r2SCAN gives perovskite MnGdO3(100) a molecular adsorption energy of H2O with the functional used of -1.03 eV.